Simulation summary

When Ba6AsP2S (P21/c, monoclinic) is calculated with r2SCAN+rVV10, the mean net atomic charge of Ba from Bader analysis is 1.21 e, the mean net atomic charge of As from Bader analysis is -1.87 e, the mean net atomic charge of P from Bader analysis is -1.94 e and the mean net atomic charge of S from Bader analysis is -1.51 e.
We ran r2SCAN+rVV10 with HSE06 band edges on I41/amd TiO2(101) on P42/mnm ZnF2(100) and found that its barrier height for holes going from TiO2 to ZnF2 is 1.70 eV and its barrier height for electrons going from ZnF2 to TiO2 is -0.86 eV.
When RhIn5 (I4/mcm, tetragonal) is calculated with r²SCAN, the ε_2^inter(3 eV) is 20 and the ε_2^inter(5 eV) is 5.4.
When the (-112) Gd3NbO7 surface (P-1, triclinic) (O-terminated, with O and O beneath, from the bulk band edges) is calculated with HSE06, the VBM depth below vacuum is 7.1 eV.
When Eu2Tl3In (P3m1, trigonal) is calculated with r²SCAN, the computed electronic band gap is 0.0 eV.
When HgCd2SeS2 (Cmc21, orthorhombic) is calculated with r2SCAN+rVV10, the E_hull is 29 meV atom⁻¹, the atomisation energy per atom is 2.62 eV per atom, the theoretical density is 5.98 g/cc and the formation enthalpy with spin-orbit coupling is -0.582 eV per atom.
We ran SevenNet-l3i5 (machine-learned potential) on Zn4NiCuGa2 (P4/mmm, tetragonal) and found that its formation energy from the elements is -0.1 eV per atom.
We ran r2SCAN+rVV10 with HSE06 band edges on an aluminum vacancy in Sr2GaAlSe5 (Cmc21, orthorhombic) (growth conditions giving the lowest defect formation energy) (remark: further charges may be stable) and found that its ΔE_f(q = -3) with the Fermi energy at the VBM is 4.72 eV.
We ran HISS on SrPdRuGe2 (I-4m2, tetragonal) and found that its frequency of the lowest Γ-point optical mode (negative values denote imaginary frequencies) is 125.3 1/cm.
We ran r2SCAN+rVV10 with HSE06 band edges on O on Se's site in BaSe3 (P-421m) (site 4e at 0.19 0.69 0.48, in the growth that favours it most) and found that its ΔE_f(q = +2) with the Fermi energy at the VBM is 1.05 eV, its ΔE_f(q = +1) with the Fermi energy at the VBM is 0.84 eV, its ΔE_f(q = 0) with the Fermi energy at the VBM is 1.18 eV, its ΔE_f(q = -1) with the Fermi energy at the VBM is 3.10 eV and its ΔE_f(q = -2) with the Fermi energy at the VBM is 4.53 eV.
We ran r2SCAN+rVV10 with HSE06 band edges on Fm-3m Rb2O(111) on P-3m1 MgBr2(0001), fit 2 and found that its barrier height for holes going from Rb2O to MgBr2 is 5.02 eV and its barrier height for electrons going from MgBr2 to Rb2O is 2.30 eV.
When Ag2AlAsSe4 (I-4) is calculated with r2SCAN+rVV10, the m_e* (∥ ab) is 0.48 m_0 and the m_e*[001] is 2.8 m_0.